First-principles data

Li3NbS2Se2 in Cc | hybrid DFT (HSE06) (remark: doubtful: a label or description may not fit the structure that was computed) | energy relative to the Cmm2 order: 0.925 meV/atom